The W_{Hf}–v_{Zr} complex in HfZrO4 (HZO) (space group Pc) (alloy in an ordered configuration) was studied in r²SCAN (remark: a level of W_Hf–v_Zr may be missing), where its transition level above valence band (0/-2) equals 0.79 eV, its transition level above valence band (-2/-3) equals 3.05 eV and its transition level above valence band (-3/-4) equals 3.69 eV.
Ti vacancy in BaTi5O11 (space group P21/c) (site 4e at 0.49 0.17 0.07) was studied in HSE06, where its transition level above valence band (+2/0) equals 1.15 eV, its transition level below conduction band (+2/0) equals 3.21 eV, its transition level above valence band (0/-1) equals 1.56 eV and its transition level below conduction band (0/-1) equals 2.80 eV.
Within r2SCAN with HSE06 band edges, N on O's site in TmMoO4F (space group C2/m) (site 8j at 0.21 0.31 0.16) (remark: 4f levels left out) is found to have a transition level above valence band (+2/+1) of 1.04 eV, a transition level below conduction band (+2/+1) of 4.17 eV, a transition level above valence band (+1/0) of 1.81 eV, a transition level below conduction band (+1/0) of 3.41 eV, a transition level above valence band (0/-1) of 2.49 eV and a transition level below conduction band (0/-1) of 2.73 eV.
As on Te's site next to P on Te's site in zinc-blende CdTe (space group F-43m) was studied in r²SCAN (remark: a lower state of As_Te–P_Te(+1) may be missing), where its transition level above valence band (+2/+1) equals -0.13 eV and its transition level above valence band (+1/-2) equals 0.22 eV.
In_{Cd} in Ag2CdSiTe4 (space group I-42m) was studied in DD-RSH-CAM, where its transition level above valence band (+1/0) equals 1.19 eV, its transition level below conduction band (+1/0) equals 0.13 eV, its transition level above valence band (0/-1) equals 1.26 eV and its transition level below conduction band (0/-1) equals 0.06 eV.
Nb_{Zr} in Ruddlesden–Popper Ba3Zr2O7 was studied in DD-RSH-CAM (remark: further charges may be stable), where its transition level above valence band (+1/0) equals 4.41 eV, its transition level below conduction band (+1/0) equals 1.52 eV, its transition level above valence band (0/-1) equals 5.31 eV and its transition level below conduction band (0/-1) equals 0.62 eV.
Within HSE06, v_{H} in C6H4Ag2N2O5 (space group P21/c) (Wyckoff position 4e at (0.16, 0.51, 0.37)) is found to have a transition level above valence band (0/-1) of 1.36 eV and a transition level below conduction band (0/-1) of 1.53 eV.
Within HSE06, interstitial Al in GaAl2P3 (space group Cc) (remark: further charges may be stable) is found to have a transition level above valence band (+1/0) of 2.24 eV and a transition level below conduction band (+1/0) of 0.05 eV.
Al_{Mg} in MgSnN2 (magnesium tin nitride) (space group I-42d) was studied in r2SCAN with HSE06 band edges, where its transition level above valence band (+1/0) equals 2.15 eV and its transition level below conduction band (+1/0) equals 0.03 eV.
Within HSE06, v_{Zn} in CaZnSi2O6 clinopyroxene (remark: further charges may be stable) is found to have a transition level above valence band (0/-2) of 1.47 eV and a transition level below conduction band (0/-2) of 4.70 eV.
Within HSE06, v_{S} in AgMg2InS4 (space group I-42m) (remark: further charges may be stable) is found to have a transition level above valence band (+2/0) of 1.20 eV and a transition level below conduction band (+2/0) of 1.62 eV.
V_{Hf} in Ba2Hf3O8 (space group C2/m) (site multiplicity 4, Wyckoff letter h, frac. coords 0 0.26 0.5) was studied in HSE06 (remark: further charges may be stable), where its transition level above valence band (+1/0) equals 1.36 eV, its transition level below conduction band (+1/0) equals 4.34 eV, its transition level above valence band (0/-1) equals 1.68 eV, its transition level below conduction band (0/-1) equals 4.03 eV, its transition level above valence band (-1/-4) equals 2.27 eV and its transition level below conduction band (-1/-4) equals 3.44 eV.
Within HSE06, v_{Y} in M'-type yttrium tantalate is found to have a transition level above valence band (-1/-3) of 1.58 eV and a transition level below conduction band (-1/-3) of 4.09 eV.
V_{Si} in BeSiAsP (space group I212121) was studied in r2SCAN with HSE06 band edges (remark: further charges may be stable), where its transition level above valence band (+2/+1) equals 0.19 eV, its transition level below conduction band (+2/+1) equals 1.33 eV, its transition level above valence band (+1/0) equals 0.69 eV and its transition level below conduction band (+1/0) equals 0.84 eV.
S_{O} in Sm(IO3)3 (samarium iodate) (space group P21/c) (Wyckoff position 4e at (0.36, 0.66, 0.05)) was studied in r2SCAN with HSE06 band edges (remark: further charges may be stable; 4f levels left out), where its transition level above valence band (+4/+3) equals 0.88 eV, its transition level below conduction band (+4/+3) equals 4.12 eV, its transition level above valence band (+3/+2) equals 1.52 eV, its transition level below conduction band (+3/+2) equals 3.47 eV, its transition level above valence band (+2/+1) equals 1.78 eV and its transition level below conduction band (+2/+1) equals 3.21 eV.
C_{i} in Dy2O3 (dysprosia) (space group Ia-3) was studied in r2SCAN with HSE06 band edges (remark: 4f levels left out), where its transition level above valence band (0/-1) equals 3.68 eV, its transition level below conduction band (0/-1) equals 1.81 eV, its transition level above valence band (-1/-2) equals 4.50 eV and its transition level below conduction band (-1/-2) equals 0.98 eV.
Within HSE06, Si on Al's site in ZnAl2S4 (space group Fd-3m) is found to have a transition level above valence band (+1/0) of 2.65 eV, a transition level below conduction band (+1/0) of 0.78 eV, a transition level above valence band (0/-1) of 2.88 eV and a transition level below conduction band (0/-1) of 0.55 eV.
Within HSE06, P_{Ta} in B-tantala (space group C2/c) is found to have a transition level above valence band (+2/0) of 1.43 eV and a transition level below conduction band (+2/0) of 3.27 eV.
Cl on S's site in IrPS (space group P213) was studied in DD-RSH-CAM, where its transition level above valence band (+1/0) equals 2.10 eV and its transition level below conduction band (+1/0) equals 0.42 eV.
Within r²SCAN, the N_{O}–v_{O} complex in hexagonal lanthana (remark: the host may rearrange around N_O–v_O(+8); N_O–v_O(+8) may not be converged; N_O–v_O(+7) has rearranged away from the named sites; N_O–v_O(+7) may not be converged; a level of N_O–v_O may be missing) is found to have a transition level above valence band (+8/+7) of -0.39 eV.
Within HSE06, v_{Al} in Ag2InAlTe4 (space group I-4) is found to have a transition level above valence band (0/-1) of 0.35 eV, a transition level below conduction band (0/-1) of 1.17 eV, a transition level above valence band (-1/-2) of 0.97 eV, a transition level below conduction band (-1/-2) of 0.55 eV, a transition level above valence band (-2/-3) of 1.06 eV and a transition level below conduction band (-2/-3) of 0.46 eV.
Within HSE06, Ho_{Ca} in okayamalite (Ca2SiB2O7) (remark: 4f levels left out) is found to have a transition level above valence band (+1/-1) of 6.24 eV and a transition level below conduction band (+1/-1) of 1.49 eV.
Interstitial H in Bi4Ti3O12 (space group Pc) was studied in r2SCAN with HSE06 band edges (remark: further charges may be stable), where its transition level above valence band (+1/-1) equals 3.22 eV and its transition level below conduction band (+1/-1) equals 0.61 eV.
Within HSE06, the P_{S}–v_{Mo} complex in 2H-molybdenum disulphide (space group P63/mmc) (remark: P_S–v_Mo(+1) can rearrange into a lower defect; P_S–v_Mo(0) can rearrange into a lower defect; P_S–v_Mo can rearrange into a lower defect; at or just beyond a band edge in HSE06) is found to have a transition level above valence band (+1/0) of -0.08 eV and a transition level below conduction band (+1/0) of 1.51 eV.